Simulation summary

Si3N4, Be migration by the interstitial mechanism, β-phase, charge +2 by RPA+ on r²SCAN's orbitals (remark: this method missed its lab check) => migration barrier (along [0 0 1]) 0.11 eV
cotunnite-type CaF2, O_i by the study of a defect (r²SCAN, against HSE06's band edges) => defect's formation energy in mid-gap, under the growth that favours it 3.62 eV, interstitial's formation energy in mid-gap, from its element 2.52 eV
NbV6Mo2(100) surface (#12), 9.1 Å thick layer by LDA => density of states within about 0.2 eV of the Fermi level 1.208 states/eV per atom
CuGa2Al(NH3)Se5(010) surface (#31) by r²SCAN+rVV10 => surface ionization energy 1.23 eV
ZrB2 on SiGe(110) by r²SCAN with HSE06 band edges (remark: this method failed its lab check) => electron barrier 0.57 eV, hole barrier 0.47 eV
CaGa (#63) by r2SCAN => plasma energy 4.2 eV, root mean square Fermi speed 0.62 ×10⁶ m/s, coupling weighted logarithmic mean phonon energy 7.2 meV, coupling weighted root mean square phonon energy 12 meV, lambda times mean square phonon energy 88 meV², phonon energy below which half of lambda lies 7.8 meV
Rb2LiBi (Cmcm), -2% biaxial strain in the (001) plane by HSE06 => computed smallest direct gap 1.035 eV, energy relative to the unstrained cell 2.558 meV/atom, mean in-plane stress, positive in tension -0.507 GPa
ScAgZn2 (Fm-3m) by PBEsol => lattice constant a 6.352 Å, density 7.349 g/cm³, mean distance to the nearest neighbour 2.751 Å
Pm-3m PbTiO3(100) on Pm-3m BaSnO3(110), fit 2 by r²SCAN+rVV10 => work of separation 2.02 J/m², shortest distance across 1.84 Å, interface dipole -0.593 eV
Zr2Co3Si4(110) surface (#64), 9.6 Å thick layer by PBEsol => density of states within about 0.2 eV of the Fermi level 0.727 states/eV per atom
PbSe3 (#113) by HSE06 => computed band gap 0.59 eV
Sc2PtGa8 (#123) by r2SCAN => formation energy -0.54 eV/atom